BaO6Ta2 in #162; HSE06 (on a learned potential's structures, which DFT didn't relax again where its forces were small, with any size correction from that potential's own relaxations, and in HSE06's lattice); Em (Cu_i, lowest-barrier path, HSE06) 0.268 eV